DFT results

| Formula | Space group | System | Theory | Remark | Result |
|---|---|---|---|---|---|
| non-crystalline 35HfO2-35TiO2-30ZrO2 (mol%) | - | - | r2SCAN+rVV10 | a learned potential made the glass | mean Born charge (Hf) 5.17 e; mean Born charge (O) -2.54 e; mean Born charge (Ti) 4.83 e; mean Born charge (Zr) 5.26 e |
| ZnGa4As4S | R3m | H interstitial defect, in the growth that favours it most | r2SCAN with HSE06 band edges | - | formation energy with Fermi level in mid gap 1.98 eV |
| AgMgO2 | Cmmm | - | r2SCAN meta-GGA | - | formation energy -1.49 eV/atom |
| Lu-Al compound LuAl | Pm-3m | +1.6% uniaxial strain along [001], other dimensions held | r2SCAN+SOC | - | density of states within about 0.2 eV of the Fermi level 0.380 states/eV per atom; mean Fermi velocity 6.874 10⁵ m/s; energy relative to the unstrained cell 1.402 meV/atom; uniaxial stress, positive in tension 1.316 GPa |